Simulation summary

- YSc5 (R32): DFT (r2SCAN) cell volume V (hexagonal axes) 474.5 Å³, number of atoms in the cell 18
- CeCl3·7H2O (P-1): r²SCAN+rVV10 cell volume V (50 atoms) 522.5 Å³
- Hf2ZrGeO8 (P-4m2): DFT-PBE cell volume V 134.0 Å³, number of atoms in the cell 12
- PtCu3Ag2 (P-3m1, No. 164): r²SCAN+rVV10 cell volume V 83.83 Å³, number of atoms in the cell 6
- SrGe2Br6 (R3, No. 146): optB88-vdW cell volume V (hexagonal axes, Z = 3) 900.7 Å³, volume per atom 33.36 Å³
- CsSrRu4Ge2As2 (P4/mmm, No. 123): DFT (r2SCAN) cell volume V 219.9 Å³, number of atoms in the cell 10, volume per atom 21.99 Å³
- Rh3Al (P6_3/mmc, No. 194): DFT (r2SCAN) cell volume V (8 atoms) 109.4 Å³
- CaMoO3 (Pnma): r²SCAN+U cell volume V (20 atoms) 240.0 Å³
- In5BAlN7 (R3m): PET-OMAD-S (machine-learned potential) cell volume V (hexagonal axes) 460.1 Å³, number of formula units Z 3
- Ag2PdSn (Pm): DFT-PBE cell volume V (Z = 2) 146.2 Å³, volume per atom 18.28 Å³
- Cd2PCl (P3m1): PBE+D4 cell volume V 112.9 Å³, number of atoms in the cell 4, volume per atom 28.22 Å³
- V4WAl (P4/mmm, No. 123): HISS cell volume V (Z = 1) 82.20 Å³